formula  space group  system  functional  remark  result
Au4 Ba3 Ga2  C2/m  -  r²SCAN  -  energy above hull (E_hull) 51 meV atom⁻¹; atomization energy per atom 3.54 eV atom⁻¹; DOS at the Fermi level 0.61 per eV per atom; bare Sommerfeld coefficient 12.87 mJ/(mol K²); density 8.72 g cm⁻³; formation energy per atom including spin-orbit coupling -0.719 eV atom⁻¹
Bi2 O8 W1 Y1  Cmmm  -  r²SCAN  -  energy above hull (E_hull) 144 meV atom⁻¹; atomization energy per atom 5.35 eV atom⁻¹; DOS at the Fermi level 0.29 per eV per atom; bare Sommerfeld coefficient 8.2 mJ/(mol K²); density 7.79 g cm⁻³; formation energy per atom including spin-orbit coupling -1.978 eV atom⁻¹
La3ScO6  R-3  -  first-order quasi-harmonic phonons in HSE06 (with r²SCAN's k-mesh correction)  -  HSE06-calculated bulk modulus in the Reuss approximation at T = 300 K 126.2 GPa; mean αL (HSE06, 300–1000 K) 8.8 10⁻⁶/K; αL (directional avg., 300 K, HSE06) 7.8 10⁻⁶/K; Grüneisen γ (300 K, HSE06) 1.42; HSE06 isobaric heat capacity at 300 K 213 J/(mol K); rate of pressure rise with temperature at constant volume (HSE06, 300 K) 3.01 MPa/K
Y3CoScS7  P63  on the lattice of Y3CoAlS7  PBEsol+DMFT  doubtful: the run may have ended in a false, metastable or unconverged electronic or spin state  electronic heat capacity coefficient 37.82 mJ/(mol K²)
Pd2Ni  -  (001) film, about 12 Å thick ({110} on the underlying cubic axes), with Rh for the outermost Pd  PBEsol+DMFT  -  electronic heat capacity coefficient 31.68 mJ/(mol K²)
ZrNi2P2  I4/mmm  +1% biaxial strain in the (100) plane  PBEsol+DMFT  -  electronic heat capacity coefficient 4.870 mJ/(mol K²)
Sr3Ni3Ga4  C2/m  double counting: fixed, bands: r2scan, kelvin: 600  r²SCAN+DMFT at 600 K with a fixed double counting  -  DMFT magnetic-ion character of the band-edge states (lesser of the two edge values, 0 if there is no gap or a broad band defines it) 0.00 %; electronic heat capacity coefficient by DMFT 16.4 mJ/(mol K²)
Cr1 Ti5  Cmmm  -  r²SCAN  -  energy above hull (E_hull) 56 meV atom⁻¹; atomization energy per atom 4.43 eV atom⁻¹; DOS at the Fermi level 0.84 per eV per atom; bare Sommerfeld coefficient 11.94 mJ/(mol K²); density 4.74 g cm⁻³
Mg7Ni2In2  Immm  -  r²SCAN  -  energy above hull (E_hull) 60 meV atom⁻¹; atomization energy per atom 2.45 eV atom⁻¹; DOS at the Fermi level 0.31 per eV per atom; bare Sommerfeld coefficient 8.1 mJ/(mol K²); density 4.06 g cm⁻³
BaFe2Se3  Pmc21  -  r²SCAN+rVV10  -  constant-volume heat capacity at 50 K 60.6 J/(mol K); constant-volume heat capacity at 100 K 103.8 J/(mol K); constant-volume heat capacity at 200 K 133.8 J/(mol K); constant-volume heat capacity at 298 K 142.2 J/(mol K); constant-volume heat capacity at 600 K 147.6 J/(mol K); constant-volume heat capacity at 1000 K 148.8 J/(mol K)
B1 Co4 Gd1  P6/mmm  -  r²SCAN  -  energy above hull (E_hull) 44 meV atom⁻¹; atomization energy per atom 5.05 eV atom⁻¹; DOS at the Fermi level 0.57 per eV per atom; bare Sommerfeld coefficient 8.04 mJ/(mol K²); density 8.99 g cm⁻³
Am6 Cr1 S14 Si2  P3  -  r²SCAN  -  energy above hull (E_hull) 0.0 meV atom⁻¹; atomization energy per atom 4.60 eV atom⁻¹; DOS at the Fermi level 0.46 per eV per atom; bare Sommerfeld coefficient 25.1 mJ/(mol K²); density 6.65 g cm⁻³; formation energy per atom including spin-orbit coupling -1.677 eV atom⁻¹
Mn2 Sn7 Sr3  Cmmm  -  r²SCAN  -  energy above hull (E_hull) 64 meV atom⁻¹; atomization energy per atom 3.29 eV atom⁻¹; DOS at the Fermi level 0.36 per eV per atom; bare Sommerfeld coefficient 10.2 mJ/(mol K²); density 5.96 g cm⁻³; formation energy per atom including spin-orbit coupling -0.405 eV atom⁻¹
Fe1 Nb4 Ta1  C2/m  -  PBEsol+DMFT  -  electronic heat capacity coefficient 13.644 mJ/(mol K²)
As2 Nd1 Ni2  I4/mmm  -  r²SCAN  -  energy above hull (E_hull) 23 meV atom⁻¹; DOS at the Fermi level 0.37 per eV per atom; bare Sommerfeld coefficient 4.35 mJ/(mol K²); density 8.21 g cm⁻³
ThCN  C2/m  -  r²SCAN  -  constant-volume heat capacity at 50 K 12.3 J/(mol K); constant-volume heat capacity at 100 K 30.3 J/(mol K); constant-volume heat capacity at 200 K 50.7 J/(mol K); constant-volume heat capacity at 298 K 59.7 J/(mol K); constant-volume heat capacity at 600 K 68.4 J/(mol K); constant-volume heat capacity at 1000 K 71.7 J/(mol K)